Computed values

formula & space group & method & result \\
\hline
tetragonal RuVNbTa & P4mm, No. 99 & r2SCAN meta-GGA & convex hull distance ΔE_hull 16 meV/atom; E_coh per atom 6.64 eV atom⁻¹; total DOS at the Fermi energy 0.48 per eV per atom; γ_bare 4.56 mJ/(mol K²); density ρ 11.32 g/cc; ΔHf (incl. SOC) -0.308 eV atom⁻¹ \\
monoclinic Ag₃Cu₂ & C2/m, No. 12 & r2SCAN meta-GGA & convex hull distance ΔE_hull 58 meV/atom; E_coh per atom 3.22 eV atom⁻¹; total DOS at the Fermi energy 0.28 per eV per atom; γ_bare 3.35 mJ/(mol K²); density ρ 10 g/cc \\
tetragonal Zr₄HfC₅ & I4/mmm, No. 139 & r2SCAN meta-GGA & convex hull distance ΔE_hull 3 meV/atom; E_coh per atom 7.74 eV atom⁻¹; total DOS at the Fermi energy 0.12 per eV per atom; γ_bare 2.9 mJ/(mol K²); density ρ 7.73 g/cc; ΔHf (incl. SOC) -1.017 eV atom⁻¹ \\
tetragonal InRh₂Ti₂ & P4/mbm, No. 127 & r2SCAN meta-GGA & convex hull distance ΔE_hull 24 meV/atom; E_coh per atom 5.22 eV atom⁻¹; total DOS at the Fermi energy 0.77 per eV per atom; γ_bare 9.10 mJ/(mol K²); density ρ 8.50 g/cc \\
tetragonal Mo₃W₄V₄ & I4/mmm, No. 139 & r2SCAN meta-GGA & convex hull distance ΔE_hull 23 meV/atom; E_coh per atom 6.22 eV atom⁻¹; total DOS at the Fermi energy 0.54 per eV per atom; γ_bare 14.0 mJ/(mol K²); density ρ 12.51 g/cc; ΔHf (incl. SOC) -0.085 eV atom⁻¹ \\
orthorhombic Cr₃W & Cmcm, No. 63 & r2SCAN meta-GGA & convex hull distance ΔE_hull 135 meV/atom; E_coh per atom 4.47 eV atom⁻¹; total DOS at the Fermi energy 0.21 per eV per atom; γ_bare 1.96 mJ/(mol K²); density ρ 10.56 g/cc; ΔHf (incl. SOC) 0.142 eV atom⁻¹ \\
orthorhombic CoTmGe & Pnma, No. 62 & r2SCAN meta-GGA & convex hull distance ΔE_hull 0.0 meV/atom; total DOS at the Fermi energy 0.38 per eV per atom; γ_bare 2.67 mJ/(mol K²); density ρ 9.79 g/cc; net moment of the non-4f electrons 0.00 μB per formula unit \\
monoclinic Sn₂Zn₄Sr₃ & C2/m, No. 12 & r2SCAN meta-GGA & convex hull distance ΔE_hull 40 meV/atom; E_coh per atom 2.46 eV atom⁻¹; total DOS at the Fermi energy 0.37 per eV per atom; γ_bare 7.92 mJ/(mol K²); density ρ 5.23 g/cc; ΔHf (incl. SOC) -0.483 eV atom⁻¹ \\
monoclinic Ga₂ZnAg & C2/c, No. 15 & r2SCAN meta-GGA & convex hull distance ΔE_hull 85 meV/atom; E_coh per atom 2.45 eV atom⁻¹; total DOS at the Fermi energy 0.26 per eV per atom; γ_bare 2.44 mJ/(mol K²); density ρ 7.69 g/cc \\
MnRh6Ga5 & Cmmm & r2SCAN meta-GGA & convex hull distance ΔE_hull 0.0 meV/atom; E_coh per atom 4.91 eV atom⁻¹; total DOS at the Fermi energy 0.18 per eV per atom; γ_bare 5.0 mJ/(mol K²); density ρ 10.41 g/cc \\
rhombohedral Rh₂MgK₂O₆ & R3̄, No. 148 & r2SCAN meta-GGA & convex hull distance ΔE_hull 48 meV/atom; E_coh per atom 4.35 eV atom⁻¹; total DOS at the Fermi energy 0.41 per eV per atom; γ_bare 10.7 mJ/(mol K²); density ρ 4.53 g/cc \\
Ba5MgIn2 & I4/mcm & r2SCAN meta-GGA & convex hull distance ΔE_hull 53 meV/atom; E_coh per atom 2.40 eV atom⁻¹; total DOS at the Fermi energy 0.79 per eV per atom; γ_bare 14.96 mJ/(mol K²); density ρ 4.07 g/cc \\
cubic AlAg₆Ca₁₂ & Im3̄, No. 204 & r2SCAN meta-GGA & convex hull distance ΔE_hull 52 meV/atom; E_coh per atom 2.61 eV atom⁻¹; total DOS at the Fermi energy 0.75 per eV per atom; γ_bare 33.6 mJ/(mol K²); density ρ 3.32 g/cc \\
Pt3Te8 & R-3 & r2SCAN+rVV10 & convex hull distance ΔE_hull 84 meV/atom; E_coh per atom 3.76 eV atom⁻¹; total DOS at the Fermi energy 0.51 per eV per atom; γ_bare 13.2 mJ/(mol K²); density ρ 9.66 g/cc; ΔHf (incl. SOC) -0.242 eV atom⁻¹ \\
trigonal Cu₂ScCaSi₂ & P3̄m1, No. 164 & r2SCAN meta-GGA & convex hull distance ΔE_hull 0.0 meV/atom; E_coh per atom 4.45 eV atom⁻¹; total DOS at the Fermi energy 0.46 per eV per atom; γ_bare 6.48 mJ/(mol K²); density ρ 4.22 g/cc \\
LaCo & R-3m & r2SCAN+rVV10 & convex hull distance ΔE_hull 54 meV/atom; E_coh per atom 4.61 eV atom⁻¹; total DOS at the Fermi energy 0.73 per eV per atom; γ_bare 3.42 mJ/(mol K²); density ρ 6.52 g/cc \\
monoclinic Gd₄BC₂Br₃ & P2₁/m, No. 11 & r2SCAN meta-GGA & convex hull distance ΔE_hull 0.0 meV/atom; E_coh per atom 5.40 eV atom⁻¹; total DOS at the Fermi energy 0.18 per eV per atom; γ_bare 4.2 mJ/(mol K²); density ρ 7.01 g/cc \\
Pd2ScF8 & C2/m & r2SCAN meta-GGA & convex hull distance ΔE_hull 80 meV/atom; E_coh per atom 4.14 eV atom⁻¹; total DOS at the Fermi energy 0.10 per eV per atom; γ_bare 2.8 mJ/(mol K²); density ρ 4.61 g/cc \\
tetragonal GaIrRhTa & I4̄m2, No. 119 & r2SCAN meta-GGA & convex hull distance ΔE_hull 0.0 meV/atom; E_coh per atom 6.54 eV atom⁻¹; total DOS at the Fermi energy 0.19 per eV per atom; γ_bare 1.76 mJ/(mol K²); density ρ 15.28 g/cc; ΔHf (incl. SOC) -0.700 eV atom⁻¹ \\
orthorhombic V₃P₂ & Pnma, No. 62 & r2SCAN meta-GGA & convex hull distance ΔE_hull 39 meV/atom; E_coh per atom 5.04 eV atom⁻¹; total DOS at the Fermi energy 0.62 per eV per atom; γ_bare 7.30 mJ/(mol K²); density ρ 5.50 g/cc \\
orthorhombic Cu₃CoHf₄ & Pmm2, No. 25 & r2SCAN meta-GGA & convex hull distance ΔE_hull 61 meV/atom; E_coh per atom 5.41 eV atom⁻¹; total DOS at the Fermi energy 0.72 per eV per atom; γ_bare 13.52 mJ/(mol K²); density ρ 12.02 g/cc; ΔHf (incl. SOC) -0.182 eV atom⁻¹ \\
Sr3In2Ge2 & Immm & r2SCAN meta-GGA & convex hull distance ΔE_hull 39 meV/atom; E_coh per atom 3.20 eV atom⁻¹; total DOS at the Fermi energy 0.26 per eV per atom; γ_bare 4.27 mJ/(mol K²); density ρ 4.93 g/cc \\
orthorhombic Ir₅Ti₂Ge & Pbam, No. 55 & r2SCAN meta-GGA & convex hull distance ΔE_hull 0.0 meV/atom; E_coh per atom 6.90 eV atom⁻¹; total DOS at the Fermi energy 0.36 per eV per atom; γ_bare 6.80 mJ/(mol K²); density ρ 16.38 g/cc; ΔHf (incl. SOC) -0.774 eV atom⁻¹ \\
monoclinic Ru₃BaO₉ & P2₁/m, No. 11 & r2SCAN meta-GGA & convex hull distance ΔE_hull 89 meV/atom; E_coh per atom 4.92 eV atom⁻¹; total DOS at the Fermi energy 0.36 per eV per atom; γ_bare 10.9 mJ/(mol K²); density ρ 5.82 g/cc \\
ScTa2B6 & P6/mmm & r2SCAN meta-GGA & convex hull distance ΔE_hull 15 meV/atom; E_coh per atom 7.22 eV atom⁻¹; total DOS at the Fermi energy 0.20 per eV per atom; γ_bare 4.14 mJ/(mol K²); density ρ 9.41 g/cc; ΔHf (incl. SOC) -0.873 eV atom⁻¹ \\
ScHf4C3N2 & R-3m & r2SCAN meta-GGA & convex hull distance ΔE_hull 4 meV/atom; E_coh per atom 7.71 eV atom⁻¹; total DOS at the Fermi energy 0.14 per eV per atom; γ_bare 3.3 mJ/(mol K²); density ρ 11.28 g/cc; ΔHf (incl. SOC) -1.520 eV atom⁻¹ \\
tetragonal Au₃RhMg₄ & P4/mmm, No. 123 & r2SCAN meta-GGA & convex hull distance ΔE_hull 8 meV/atom; E_coh per atom 3.41 eV atom⁻¹; total DOS at the Fermi energy 0.28 per eV per atom; γ_bare 5.28 mJ/(mol K²); density ρ 9.80 g/cc; ΔHf (incl. SOC) -0.597 eV atom⁻¹ \\
VNi2Rh6 & C2/m & r2SCAN meta-GGA & convex hull distance ΔE_hull 50 meV/atom; E_coh per atom 5.32 eV atom⁻¹; total DOS at the Fermi energy 1.13 per eV per atom; γ_bare 24.03 mJ/(mol K²); density ρ 11.17 g/cc \\
tetragonal Au₂MgBa₅ & I4/mcm, No. 140 & r2SCAN meta-GGA & convex hull distance ΔE_hull 20 meV/atom; E_coh per atom 2.77 eV atom⁻¹; total DOS at the Fermi energy 0.89 per eV per atom; γ_bare 16.80 mJ/(mol K²); density ρ 5.39 g/cc; ΔHf (incl. SOC) -0.429 eV atom⁻¹ \\
Ti6NiAs2 & P-62m & r2SCAN meta-GGA & convex hull distance ΔE_hull 0.0 meV/atom; E_coh per atom 5.02 eV atom⁻¹; total DOS at the Fermi energy 0.80 per eV per atom; γ_bare 17.01 mJ/(mol K²); density ρ 5.89 g/cc \\
orthorhombic ZrHfB₄ & Pmmm, No. 47 & r2SCAN meta-GGA & convex hull distance ΔE_hull 0.0 meV/atom; E_coh per atom 7.20 eV atom⁻¹; total DOS at the Fermi energy 0.09 per eV per atom; γ_bare 1.32 mJ/(mol K²); density ρ 8.59 g/cc; ΔHf (incl. SOC) -1.065 eV atom⁻¹ \\
tetragonal TlCaH & P4/nmm, No. 129 & r2SCAN meta-GGA & convex hull distance ΔE_hull 0.0 meV/atom; E_coh per atom 2.69 eV atom⁻¹; total DOS at the Fermi energy 0.25 per eV per atom; γ_bare 1.80 mJ/(mol K²); density ρ 6.65 g/cc; ΔHf (incl. SOC) -0.552 eV atom⁻¹ \\